Simulation summary

scandium aluminum oxide Sc2AlO [P63/mmc, no. 194]; r²SCAN; unit cell volume (Z = 2) 125.0 Å³; volume per atom 15.62 Å³
antimony phosphide (SbP) [P-3m1, no. 164]; rVV10; unit cell volume (4 atoms) 113.9 Å³; volume per atom 28.47 Å³
silver aluminum tin telluride AgAl23Sn12Te12 [P1, no. 1]; HSEsol; unit cell volume (Z = 1) 1416 Å³
Ho5AsTe5 [C2/m, no. 12]; r2SCAN+rVV10; unit cell volume 648.3 Å³; number of atoms in the cell 22; volume per atom 29.47 Å³
yttrium scandium carbide YSc5C2 [C2/m, no. 12]; PET-OMAD-S (machine-learned potential); unit cell volume 316.0 Å³; number of formula units Z 2; volume per atom 19.75 Å³
Ge5C3 [P-4m2]; WC; unit cell volume 119.2 Å³; number of formula units Z 1
Pd-Cu compound Pd8Cu3 [C2/m, no. 12]; PBEsol; unit cell volume 303.0 Å³; number of atoms in the cell 22
SnHfSiGeO7 [P1, no. 1]; r²SCAN; unit cell volume (11 atoms) 144.2 Å³; volume per atom 13.11 Å³